At the MGGAC level, orthorhombic Mg2La3LuO8 [Amm2, orthorhombic] shows a calculated band-gap energy of 3.3 eV. According to rSCAN, tetragonal ordered Mg0.8Zn0.2S0.8Te0.2 [I-4, tetragonal] has a calculated band-gap energy of 3.3 eV. According to DFT-HSE06, H5IO6 [P21/c] has a calculated band-gap energy of 4.7 eV. At the r2SCAN+rVV10 level, orthorhombic Y2AlTe [Cmcm, orthorhombic] shows a calculated band-gap energy of 0.0 eV.